| compound | space group | method | result |
|---|---|---|---|
| scheelite-type rubidium perrhenate | - | r²SCAN | elastic tensor component C11 34.0 GPa; elastic tensor component C12 18.9 GPa; elastic tensor component C13 15.9 GPa; elastic tensor component C33 32.9 GPa; elastic tensor component C44 12.5 GPa; elastic tensor component C66 14.4 GPa |
| C9H17NO4 | P21 | r²SCAN+rVV10 | elastic tensor component C11 19.8 GPa; elastic tensor component C12 7.1 GPa; elastic tensor component C13 11.1 GPa; elastic tensor component C22 24.6 GPa; elastic tensor component C23 12.1 GPa; elastic tensor component C33 19.3 GPa |
| YP₃O₉ (yttrium metaphosphate) | Cc | r²SCAN | elastic tensor component C11 99.8 GPa; elastic tensor component C12 20.3 GPa; elastic tensor component C13 13.3 GPa; elastic tensor component C22 66.6 GPa; elastic tensor component C23 23.8 GPa; elastic tensor component C33 51.9 GPa |
| Tb₃CuSnSe₇ | P6₃ | r²SCAN | elastic tensor component C11 99.0 GPa; elastic tensor component C12 38.8 GPa; elastic tensor component C13 41.1 GPa; elastic tensor component C33 63.6 GPa; elastic tensor component C44 26.1 GPa |
| MnTi2NbO8 | Cmmm | r²SCAN+U | elastic tensor component C44 94.6 GPa; elastic tensor component C55 74.6 GPa; elastic tensor component C66 36.5 GPa |
| Mg(NO3)2·6H2O | P21/c | r²SCAN+rVV10 | elastic tensor component C44 4.8 GPa; elastic tensor component C55 10.0 GPa; elastic tensor component C66 17.7 GPa; elastic tensor component C15 -7.9 GPa; elastic tensor component C25 -7.2 GPa; elastic tensor component C35 0.0 GPa |
| Ca₃AlAs₃ | Pnma | r²SCAN | elastic tensor component C44 36.9 GPa; elastic tensor component C55 34.1 GPa; elastic tensor component C66 32.8 GPa |
| W2Ru5Ir | Amm2 | r²SCAN | elastic tensor component C11 672 GPa; elastic tensor component C12 206 GPa; elastic tensor component C13 196 GPa; elastic tensor component C22 588 GPa; elastic tensor component C23 219 GPa; elastic tensor component C33 594 GPa |
| AlCrTe₄ | P2/m | r²SCAN+rVV10 | elastic tensor component C11 45.7 GPa; elastic tensor component C12 24.4 GPa; elastic tensor component C13 31.8 GPa; elastic tensor component C22 62.7 GPa; elastic tensor component C23 36.9 GPa; elastic tensor component C33 49.9 GPa |
| Cu₄MnCl₆F | F4̄3m | r²SCAN+U | elastic tensor component C11 50.2 GPa; elastic tensor component C12 42.1 GPa; elastic tensor component C44 14.5 GPa |
| LaY₃Al₂ | Pmc2₁ | r²SCAN | elastic tensor component C44 14.2 GPa; elastic tensor component C55 42.3 GPa; elastic tensor component C66 38.9 GPa |
| C14H28CoN2O12 | P-1 | r²SCAN+U+rVV10 | elastic tensor component C11 27.8 GPa; elastic tensor component C12 8.6 GPa; elastic tensor component C13 12.5 GPa; elastic tensor component C22 35.7 GPa; elastic tensor component C23 30.7 GPa; elastic tensor component C33 68.2 GPa |